Computed values

| compound | space group | case | method | remark | result |
|---|---|---|---|---|---|
| triclinic In4Zn2HgSe9(10-1) slab | No. 1 | - | r2SCAN+rVV10 | may be polar | specific surface energy 0.63 J/m2 |
| Pt3Cu12Au | P4/mmm | - | r²SCAN | - | calculated electronic band gap E_g with SOC included 0.00 eV |
| orthorhombic Zn6HfMg2 | No. 71 | - | r²SCAN | - | bandwidth of hyperbolic dispersion 0.00 eV; average interband contribution to Im(ε) in the 800–2500 nm range 55 |
| trigonal Ni4PdCo | No. 156 | +1.2% uniaxial strain along [11-20] | PET-OMat-S (machine-learned potential) | - | lowest zone-centre optic mode frequency (negative when imaginary) 63.96 cm⁻¹ |
| monoclinic Ag4SiS4 | No. 5 | - | r²SCAN | - | r2SCAN-calculated gap in the absence of spin-orbit effects 0.77 eV |
| PdPt5B3 | C2/m | - | r²SCAN | - | DOS at the Fermi level (SOC included) 0.32 per eV per atom |
| tetragonal C10H6CuN4NiS4 | No. 131 | - | r2SCAN+rVV10 | - | 3d orbital population per Cu atom (occupied states) 9.3; band center ε_3d − E_VBM of occupied Cu states -3.91 eV; 3d orbital population per Ni atom (occupied states) 8.7; band center ε_3d − E_VBM of occupied Ni states -1.74 eV; 2p orbital population per C atom (occupied states) 2.4; band center ε_2p − E_VBM of occupied C states -5.98 eV |
| triclinic Bi4B4O14 | No. 2 | - | r²SCAN | - | μ_0M 0.072 T |